DFT results

compound & space group & system & method & outer atoms move out from slab middle (Cd) [Å] \\
\hline
YbCd$_{2}$Sb$_{2}$ & P-3m1 & (10-10) face, outermost layer Cd (out of CdSb), subsurface Sb (out of CdSb) and Yb & r²SCAN+rVV10 & -1.65 \\